Compound	Symmetry	Case	Functional	Highest power factor over relaxation time (300 K) [×10¹⁰ W/(m K² s)]	Highest power factor over relaxation time (600 K) [×10¹⁰ W/(m K² s)]	Highest power factor over relaxation time (900 K) [×10¹⁰ W/(m K² s)]
ZnIn2Se4	I-4	holes	HSE06+SOC	7.7	27	50